[r²SCAN + spin-orbit coupling] α-molybdenum digermanide (remark: The undoped crystal's own electrons and holes change the coefficient by 10 μV/K or more up to 10²¹ per cm³ at 300 K, up to 10²¹ at 600 K and up to 10²¹ at 900 K, and the second set's often at heavier doping and lower temperature too. Those values, of which some even have their sign reversed, hang on the overlap, and on giving electrons and holes the same relaxation time): undoped conductivity over relaxation time (300 K) = 32 ×10¹⁸ per Ω m s, undoped conductivity over relaxation time (600 K) = 35 ×10¹⁸ per Ω m s, undoped conductivity over relaxation time (900 K) = 39 ×10¹⁸ per Ω m s
[r²SCAN + spin-orbit coupling] HgCrO4 (Cmcm): undoped conductivity over relaxation time (a, 900 K) = 0.00011 ×10¹⁸ per Ω m s, undoped conductivity over relaxation time (b, 900 K) = 0.00020 ×10¹⁸ per Ω m s, undoped conductivity over relaxation time (c, 900 K) = 0.00036 ×10¹⁸ per Ω m s
[r²SCAN + spin-orbit coupling] AgInSnS4 (Imma) (remark: The undoped crystal's own electrons and holes change the coefficient by 10 μV/K or more up to 10¹⁹ per cm³ at 900 K, and the second set's often at heavier doping and lower temperature too. Those values hang on the gap, and on giving electrons and holes the same relaxation time. r2SCAN usually makes a gap too narrow. HSE06 gives these bands a gap of 1.45 eV): undoped conductivity over relaxation time (a, 600 K) = 0.0013 ×10¹⁸ per Ω m s, undoped conductivity over relaxation time (a, 900 K) = 0.045 ×10¹⁸ per Ω m s, undoped conductivity over relaxation time (b, 600 K) = 0.0014 ×10¹⁸ per Ω m s, undoped conductivity over relaxation time (b, 900 K) = 0.049 ×10¹⁸ per Ω m s, undoped conductivity over relaxation time (c, 600 K) = 0.0012 ×10¹⁸ per Ω m s, undoped conductivity over relaxation time (c, 900 K) = 0.043 ×10¹⁸ per Ω m s
[r²SCAN + spin-orbit coupling] orthorhombic SrAg₂GeSe₄ (I222, no. 23) (remark: The undoped crystal's own electrons and holes change the coefficient by 10 μV/K or more up to 10¹⁹ per cm³ at 600 K and up to 10¹⁹ at 900 K, and the second set's often at heavier doping and lower temperature too. Those values hang on the gap, and on giving electrons and holes the same relaxation time. r2SCAN usually makes a gap too narrow. HSE06 gives these bands a gap of 0.73 eV): undoped conductivity over relaxation time (300 K) = 0.0057 ×10¹⁸ per Ω m s, undoped conductivity over relaxation time (600 K) = 0.23 ×10¹⁸ per Ω m s, undoped conductivity over relaxation time (900 K) = 0.98 ×10¹⁸ per Ω m s
[HSE06 + spin-orbit coupling] orthorhombic CuInTiS₄ (Imma, no. 74): undoped conductivity over relaxation time (300 K) = 2.1e-05 ×10¹⁸ per Ω m s, undoped conductivity over relaxation time (600 K) = 0.016 ×10¹⁸ per Ω m s, undoped conductivity over relaxation time (900 K) = 0.21 ×10¹⁸ per Ω m s
[HSE06 + spin-orbit coupling] hexagonal YMgAl (P6̄2m, no. 189): undoped conductivity over relaxation time (a, 300 K) = 47 ×10¹⁸ per Ω m s, undoped conductivity over relaxation time (a, 600 K) = 49 ×10¹⁸ per Ω m s, undoped conductivity over relaxation time (a, 900 K) = 53 ×10¹⁸ per Ω m s, undoped conductivity over relaxation time (c, 300 K) = 140 ×10¹⁸ per Ω m s, undoped conductivity over relaxation time (c, 600 K) = 140 ×10¹⁸ per Ω m s, undoped conductivity over relaxation time (c, 900 K) = 130 ×10¹⁸ per Ω m s
[r²SCAN + spin-orbit coupling] Hg2CdTeSe2 (Cmc21) (remark: The undoped crystal's own electrons and holes change the coefficient by 10 μV/K or more up to 10¹⁹ per cm³ at 300 K, up to 10²⁰ at 600 K and up to 10²⁰ at 900 K, and the second set's often at heavier doping and lower temperature too. Those values, of which some even have their sign reversed, hang on the gap, and on giving electrons and holes the same relaxation time. r2SCAN usually makes a gap too narrow. HSE06 gives these bands a gap of 0.29 eV): undoped conductivity over relaxation time (300 K) = 0.43 ×10¹⁸ per Ω m s, undoped conductivity over relaxation time (600 K) = 1.2 ×10¹⁸ per Ω m s, undoped conductivity over relaxation time (900 K) = 2.3 ×10¹⁸ per Ω m s
[r²SCAN + spin-orbit coupling] orthorhombic AgBiSCl₂ (Cmcm, no. 63) (remark: The undoped crystal's own electrons and holes change the coefficient by 10 μV/K or more up to 10¹⁹ per cm³ at 900 K, and the second set's often at heavier doping and lower temperature too. Those values hang on the gap, and on giving electrons and holes the same relaxation time. r2SCAN usually makes a gap too narrow. HSE06 gives these bands a gap of 1.55 eV): undoped conductivity over relaxation time (a, 600 K) = 0.0016 ×10¹⁸ per Ω m s, undoped conductivity over relaxation time (a, 900 K) = 0.059 ×10¹⁸ per Ω m s, undoped conductivity over relaxation time (b, 600 K) = 0.00043 ×10¹⁸ per Ω m s, undoped conductivity over relaxation time (b, 900 K) = 0.013 ×10¹⁸ per Ω m s, undoped conductivity over relaxation time (c, 600 K) = 0.0011 ×10¹⁸ per Ω m s, undoped conductivity over relaxation time (c, 900 K) = 0.038 ×10¹⁸ per Ω m s
[HSE06 + spin-orbit coupling] tetragonal Sr₆N₂Te₃ (I4/mmm, no. 139): undoped conductivity over relaxation time (a, 900 K) = 0.00066 ×10¹⁸ per Ω m s, undoped conductivity over relaxation time (c, 900 K) = 0.00011 ×10¹⁸ per Ω m s
[r²SCAN + spin-orbit coupling] tetragonal Hg₂CdZnS₄ (I4̄2m, no. 121) (remark: The undoped crystal's own electrons and holes change the coefficient by 10 μV/K or more up to 10¹⁸ per cm³ at 900 K, and the second set's often at heavier doping and lower temperature too. Those values hang on the gap, and on giving electrons and holes the same relaxation time. r2SCAN usually makes a gap too narrow. HSE06 gives these bands a gap of 1.38 eV): undoped conductivity over relaxation time (600 K) = 0.0034 ×10¹⁸ per Ω m s, undoped conductivity over relaxation time (900 K) = 0.070 ×10¹⁸ per Ω m s
[r²SCAN + spin-orbit coupling] trigonal BiPtSbO₆ (P3̄1c, no. 163): undoped conductivity over relaxation time (a, 900 K) = 0.00051 ×10¹⁸ per Ω m s, undoped conductivity over relaxation time (c, 900 K) = 0.00083 ×10¹⁸ per Ω m s
[HSE06 + spin-orbit coupling] ScAgSn (P-62m): undoped conductivity over relaxation time (300 K) = 52 ×10¹⁸ per Ω m s, undoped conductivity over relaxation time (600 K) = 53 ×10¹⁸ per Ω m s, undoped conductivity over relaxation time (900 K) = 55 ×10¹⁸ per Ω m s
[r²SCAN + spin-orbit coupling] Li3LaBi2 (P-3m1) (remark: The undoped crystal's own electrons and holes change the coefficient by 10 μV/K or more up to 10¹⁹ per cm³ at 300 K, up to 10²⁰ at 600 K and up to 10²⁰ at 900 K, and the second set's often at heavier doping and lower temperature too. Those values, of which some even have their sign reversed, hang on the overlap, and on giving electrons and holes the same relaxation time. r2SCAN can close a real gap. HSE06 gives these bands no gap): undoped conductivity over relaxation time (300 K) = 2.1 ×10¹⁸ per Ω m s, undoped conductivity over relaxation time (600 K) = 5.5 ×10¹⁸ per Ω m s, undoped conductivity over relaxation time (900 K) = 10 ×10¹⁸ per Ω m s
[r²SCAN + spin-orbit coupling] monoclinic LaAg₂BiS₄ (P2/m, no. 10) (remark: The undoped crystal's own electrons and holes change the coefficient by 10 μV/K or more up to 10¹⁹ per cm³ at 900 K, and the second set's often at heavier doping and lower temperature too. Those values hang on the gap, and on giving electrons and holes the same relaxation time. r2SCAN usually makes a gap too narrow. HSE06 gives these bands a gap of 1.05 eV): undoped conductivity over relaxation time (600 K) = 0.0061 ×10¹⁸ per Ω m s, undoped conductivity over relaxation time (900 K) = 0.14 ×10¹⁸ per Ω m s
[r²SCAN + spin-orbit coupling] beta-germanium diselenide: undoped conductivity over relaxation time (900 K) = 7.5e-05 ×10¹⁸ per Ω m s
[r²SCAN + spin-orbit coupling] SrCaZnN2 (I4mm) (remark: The undoped crystal's own electrons and holes change the coefficient by 10 μV/K or more up to 10¹⁸ per cm³ at 900 K, and the second set's often at heavier doping and lower temperature too. Those values hang on the gap, and on giving electrons and holes the same relaxation time. r2SCAN usually makes a gap too narrow. HSE06 gives these bands a gap of 1.68 eV): undoped conductivity over relaxation time (a, 600 K) = 0.00024 ×10¹⁸ per Ω m s, undoped conductivity over relaxation time (a, 900 K) = 0.019 ×10¹⁸ per Ω m s, undoped conductivity over relaxation time (c, 600 K) = 6.6e-05 ×10¹⁸ per Ω m s, undoped conductivity over relaxation time (c, 900 K) = 0.0062 ×10¹⁸ per Ω m s
[r²SCAN + spin-orbit coupling] monoclinic copper diphosphide (CuP₂) (P2₁/c, no. 14) (remark: The undoped crystal's own electrons and holes change the coefficient by 10 μV/K or more up to 10¹⁸ per cm³ at 900 K, and the second set's often at heavier doping and lower temperature too. Those values hang on the gap, and on giving electrons and holes the same relaxation time. r2SCAN usually makes a gap too narrow. HSE06 gives these bands a gap of 1.52 eV): undoped conductivity over relaxation time (600 K) = 0.00093 ×10¹⁸ per Ω m s, undoped conductivity over relaxation time (900 K) = 0.042 ×10¹⁸ per Ω m s
[r²SCAN + spin-orbit coupling] orthorhombic BaSn₃Te₄ (Cmmm, no. 65) (remark: The undoped crystal's own electrons and holes change the coefficient by 10 μV/K or more up to 10¹⁸ per cm³ at 600 K and up to 10¹⁹ at 900 K, and the second set's often at heavier doping and lower temperature too. Those values, of which some even have their sign reversed, hang on the gap, and on giving electrons and holes the same relaxation time. r2SCAN usually makes a gap too narrow. HSE06 gives these bands a gap of 0.41 eV): undoped conductivity over relaxation time (c, 300 K) = 0.0057 ×10¹⁸ per Ω m s, undoped conductivity over relaxation time (c, 600 K) = 0.18 ×10¹⁸ per Ω m s, undoped conductivity over relaxation time (c, 900 K) = 0.91 ×10¹⁸ per Ω m s
[r²SCAN + spin-orbit coupling] trigonal SrMg₂BiSb (P3m1, no. 156) (remark: The undoped crystal's own electrons and holes change the coefficient by 10 μV/K or more up to 10¹⁸ per cm³ at 900 K, and the second set's often at heavier doping and lower temperature too. Those values hang on the gap, and on giving electrons and holes the same relaxation time. r2SCAN usually makes a gap too narrow. HSE06 gives these bands a gap of 0.86 eV): undoped conductivity over relaxation time (600 K) = 0.0036 ×10¹⁸ per Ω m s, undoped conductivity over relaxation time (900 K) = 0.084 ×10¹⁸ per Ω m s
[r²SCAN + spin-orbit coupling] tetragonal Li₄SrN₂ (I4₁/amd, no. 141) (remark: The undoped crystal's own electrons and holes change the coefficient by 10 μV/K or more up to 10¹⁸ per cm³ at 900 K, and the second set's often at heavier doping and lower temperature too. Those values hang on the gap, and on giving electrons and holes the same relaxation time. r2SCAN usually makes a gap too narrow. HSE06 gives these bands a gap of 1.83 eV): undoped conductivity over relaxation time (a, 900 K) = 0.0036 ×10¹⁸ per Ω m s, undoped conductivity over relaxation time (c, 900 K) = 0.0045 ×10¹⁸ per Ω m s
[HSE06 + spin-orbit coupling] monoclinic tin selenohypodiphosphate (Sn₂P₂Se₆) (P2₁/c, no. 14): undoped conductivity over relaxation time (best conducting, 900 K) = 0.00076 ×10¹⁸ per Ω m s, undoped conductivity over relaxation time (second, 900 K) = 0.00021 ×10¹⁸ per Ω m s, undoped conductivity over relaxation time (third, 900 K) = 0.00020 ×10¹⁸ per Ω m s
[HSE06 + spin-orbit coupling] HgZnSe2 (I-42d): undoped conductivity over relaxation time (600 K) = 0.00046 ×10¹⁸ per Ω m s, undoped conductivity over relaxation time (900 K) = 0.017 ×10¹⁸ per Ω m s
[r²SCAN + spin-orbit coupling] CdZnSe2 (Cm): undoped conductivity over relaxation time (900 K) = 0.0020 ×10¹⁸ per Ω m s
[HSE06 + spin-orbit coupling] triclinic PdSe₆Br₂ (P1̄, no. 2): undoped conductivity over relaxation time (900 K) = 0.00067 ×10¹⁸ per Ω m s
[r²SCAN + spin-orbit coupling] hexagonal Y₃Rh₉Sn₃Si₂ (P6̄2m, no. 189) (remark: The undoped crystal's own electrons and holes change the coefficient by 10 μV/K or more up to 10²¹ per cm³ at 300 K, up to 10²¹ at 600 K and up to 10²¹ at 900 K, and the second set's often at heavier doping and lower temperature too. Those values, of which some even have their sign reversed, hang on the overlap, and on giving electrons and holes the same relaxation time. HSE06 gives these bands no gap): undoped conductivity over relaxation time (300 K) = 110 ×10¹⁸ per Ω m s, undoped conductivity over relaxation time (600 K) = 120 ×10¹⁸ per Ω m s, undoped conductivity over relaxation time (900 K) = 130 ×10¹⁸ per Ω m s
[r²SCAN + spin-orbit coupling] monoclinic HfTi₂Ni₂Pd₂As₄ (Pm, no. 6) (remark: The undoped crystal's own electrons and holes change the coefficient by 10 μV/K or more up to 10²⁰ per cm³ at 300 K, up to 10²¹ at 600 K and up to 10²¹ at 900 K, and the second set's often at heavier doping and lower temperature too. Those values, of which some even have their sign reversed, hang on the overlap, and on giving electrons and holes the same relaxation time. r2SCAN can close a real gap. HSE06 gives these bands no gap): undoped conductivity over relaxation time (best conducting, 300 K) = 19 ×10¹⁸ per Ω m s, undoped conductivity over relaxation time (best conducting, 600 K) = 27 ×10¹⁸ per Ω m s, undoped conductivity over relaxation time (best conducting, 900 K) = 35 ×10¹⁸ per Ω m s, undoped conductivity over relaxation time (second, 300 K) = 9.1 ×10¹⁸ per Ω m s, undoped conductivity over relaxation time (second, 600 K) = 15 ×10¹⁸ per Ω m s, undoped conductivity over relaxation time (second, 900 K) = 19 ×10¹⁸ per Ω m s
[r²SCAN + spin-orbit coupling] monoclinic BiRe₂O₆ (C2/c, no. 15) (remark: The undoped crystal's own electrons and holes change the coefficient by 10 μV/K or more up to 10²¹ per cm³ at 300 K, up to 10²¹ at 600 K and up to 10²¹ at 900 K, and the second set's often at heavier doping and lower temperature too. Those values, of which some even have their sign reversed, hang on the overlap, and on giving electrons and holes the same relaxation time. r2SCAN can close a real gap. HSE06 gives these bands no gap): undoped conductivity over relaxation time (300 K) = 89 ×10¹⁸ per Ω m s, undoped conductivity over relaxation time (600 K) = 84 ×10¹⁸ per Ω m s, undoped conductivity over relaxation time (900 K) = 79 ×10¹⁸ per Ω m s
[r²SCAN + spin-orbit coupling] monoclinic Ag₂InGaTe₂Se₂ (C2, no. 5) (remark: The undoped crystal's own electrons and holes change the coefficient by 10 μV/K or more up to 10¹⁸ per cm³ at 600 K and up to 10¹⁹ at 900 K, and the second set's often at heavier doping and lower temperature too. Those values, of which some even have their sign reversed, hang on the gap, and on giving electrons and holes the same relaxation time. r2SCAN usually makes a gap too narrow. HSE06 gives these bands a gap of 0.99 eV): undoped conductivity over relaxation time (third, 300 K) = 2.3e-05 ×10¹⁸ per Ω m s, undoped conductivity over relaxation time (third, 600 K) = 0.014 ×10¹⁸ per Ω m s, undoped conductivity over relaxation time (third, 900 K) = 0.16 ×10¹⁸ per Ω m s
[HSE06 + spin-orbit coupling] rhombohedral ZrTi₂Ni₉ (R3̄m, no. 166): undoped conductivity over relaxation time (a, 300 K) = 100 ×10¹⁸ per Ω m s, undoped conductivity over relaxation time (a, 600 K) = 110 ×10¹⁸ per Ω m s, undoped conductivity over relaxation time (a, 900 K) = 120 ×10¹⁸ per Ω m s, undoped conductivity over relaxation time (c, 300 K) = 160 ×10¹⁸ per Ω m s, undoped conductivity over relaxation time (c, 600 K) = 160 ×10¹⁸ per Ω m s, undoped conductivity over relaxation time (c, 900 K) = 170 ×10¹⁸ per Ω m s
[r²SCAN + spin-orbit coupling] monoclinic Cu₂Ga₂Te₃Se (C2, no. 5) (remark: The undoped crystal's own electrons and holes change the coefficient by 10 μV/K or more up to 10¹⁹ per cm³ at 900 K, and the second set's often at heavier doping and lower temperature too. Those values hang on the gap, and on giving electrons and holes the same relaxation time. r2SCAN usually makes a gap too narrow. HSE06 gives these bands a gap of 1.19 eV): undoped conductivity over relaxation time (third, 300 K) = 1.1e-05 ×10¹⁸ per Ω m s, undoped conductivity over relaxation time (third, 600 K) = 0.0088 ×10¹⁸ per Ω m s, undoped conductivity over relaxation time (third, 900 K) = 0.11 ×10¹⁸ per Ω m s
[HSE06 + spin-orbit coupling] rhombohedral gallium(II) telluride (GaTe) (R3m, no. 160): undoped conductivity over relaxation time (600 K) = 0.0010 ×10¹⁸ per Ω m s, undoped conductivity over relaxation time (900 K) = 0.030 ×10¹⁸ per Ω m s
[r²SCAN + spin-orbit coupling] orthorhombic AgSnSbS₄ (Imma, no. 74) (remark: The undoped crystal's own electrons and holes change the coefficient by 10 μV/K or more up to 10²⁰ per cm³ at 300 K, up to 10²⁰ at 600 K and up to 10²¹ at 900 K, and the second set's often at heavier doping and lower temperature too. Those values, of which some even have their sign reversed, hang on the gap, and on giving electrons and holes the same relaxation time. r2SCAN usually makes a gap too narrow. HSE06 gives these bands a gap of 0.43 eV): undoped conductivity over relaxation time (300 K) = 0.83 ×10¹⁸ per Ω m s, undoped conductivity over relaxation time (600 K) = 3.6 ×10¹⁸ per Ω m s, undoped conductivity over relaxation time (900 K) = 7.7 ×10¹⁸ per Ω m s